Calculated properties

DFT-PBEsol run on Sr3Mg2Ag2P4 (space group P-3m1) finished: formation energy from the elements = -0.87 eV/atom
DFT (r2SCAN) run on Sc2PTe (space group P63/mmc) finished: ρλ product along the least favorable axis = 218 ×10⁻¹⁶ Ω m²
a model fitted to full electron-phonon transport (PBEsol, on bands fitted to HSE06's, with spin-orbit coupling) run on MgCdTe2 (space group P-4m2) finished: n-type PF_max (averaged over directions, model fitted to full electron-phonon matrix elements) = 5.8 μW/(cm K²)
r2SCAN with spin–orbit coupling run on Ge8Te7Se (space group R3m), free holes (remark: The undoped crystal's own electrons and holes change the coefficient by 10 μV/K or more up to 10¹⁸ per cm³ at 600 K and up to 10¹⁹ at 900 K, and the second set's often at heavier doping and lower temperature too. Those values hang on the gap, and on giving electrons and holes the same relaxation time. r2SCAN usually makes a gap too narrow. HSE06 gives these bands a gap of 0.52 eV) finished: absolute Seebeck coefficient S(T = 600 K) at doping level N = 1e+18 cm⁻³ = 312 uV/K, absolute Seebeck coefficient S(T = 600 K) at doping level N = 1e+19 cm⁻³ = 382 uV/K, absolute Seebeck coefficient S(T = 600 K) at doping level N = 1e+20 cm⁻³ = 203 uV/K, absolute Seebeck coefficient S(T = 600 K) at doping level N = 1e+21 cm⁻³ = 57 uV/K
r2SCAN+rVV10 run on Li (110)/NbGa3 (001) junction, lattice match 4 finished: work per unit area to separate the interface into two free surfaces = 2.21 J/m2, minimum interfacial distance = 2.58 Å, work function difference (Li minus NbGa3) = -1.41 eV
DFT (r2SCAN) run on CaIr2GaGe (space group P4/nmm) finished: volume-normalised absorption cross-section of a small spherical particle in water over 400–700 nm = 18 μm²/μm³, volume-normalised absorption cross-section of a small spherical particle in water over 700–1350 nm = 5.1 μm²/μm³
r2SCAN+rVV10 run on Sc3SBr7 (space group P3m1) finished: energy above the convex hull = 23 meV per atom, cohesive energy of the solid = 4.34 eV/atom, D_calc = 3.90 g/cc
DFT-PBEsol run on TmNiGe (space group P63/mmc), in the TmAuGe lattice finished: density of states within about 0.2 eV of the Fermi energy = 3.367 states/eV per atom, spin polarization near the Fermi level = -80.11 %, maximum local spin moment = 1.397 Bohr magnetons
DFT (r2SCAN) run on ScCr2AlS6 (space group R3), Ga substituting for Al, 1 in 4 finished: theoretical widest band gap in the vicinity of the Fermi level = 1.011 eV, theoretical energy gap between occupied and unoccupied states = 1.011 eV
DFT (r2SCAN) run on Sr3CdRhO6 (space group R-3c) finished: energy above the convex hull = 0.0 meV per atom, cohesive energy of the solid = 4.86 eV/atom, D_calc = 6.16 g/cc
r2SCAN+rVV10 with HSE06 band edges run on interface between Pb (111) and GaPO4 (01−12) finished: φ_Bn = 2.42 eV
MS1 run on Ta4CrFe3 (space group P4/mmm) finished: net spin moment = 0.29 Bohr magnetons per atom
hybrid DFT (HSE06) run on Pd5Au (space group C2/m), (100) surface, 11.3 Å film finished: theoretical E_gap = 0.00 eV
hybrid DFT (HSE06) run on Mo6C2AsP (space group Amm2) finished: density of states within about 0.4 eV of the Fermi energy = 0.531 states/eV per atom
r2SCAN with HSE06 band edges run on K2Ag4S3 (space group C2/m), point defect V(K), on the 4i (0.17, 0, 0.34) site finished: (0/-1) CTL above the VBM = 0.03 eV, (0/-1) CTL below the CBM = 0.85 eV
DFT (r2SCAN) run on ScIr2O6 (space group P-31m) finished: formation energy from the elements = -1.60 eV/atom